Within r2SCAN + SOC, CaRhF5 [No. 15] (remark: The undoped crystal's own electrons and holes change the coefficient by 10 μV/K or more up to 10¹⁹ per cm³ at 900 K, and the second set's often at heavier doping and lower temperature too. Those values, of which some even have their sign reversed, hang on the gap, and on giving electrons and holes the same relaxation time. r2SCAN usually makes a gap too narrow. HSE06 gives these bands a gap of 3.11 eV; The holes are so heavy that they may hop rather than move in bands, which the calculation assumes) is found to have a Seebeck coefficient along the maximum-conductivity direction at zero doping and T = 600 K of -878 μV/K, a Seebeck coefficient along the maximum-conductivity direction at zero doping and T = 900 K of -671 μV/K, a Seebeck coefficient S of the undoped material at 600 K along the axis of second-highest conductivity of -735 μV/K, a Seebeck coefficient S of the undoped material at 900 K along the axis of second-highest conductivity of -428 μV/K, a Seebeck coefficient α without doping (third most conductive axis, T = 600 K) of 95 μV/K and a Seebeck coefficient α without doping (third most conductive axis, T = 900 K) of 202 μV/K.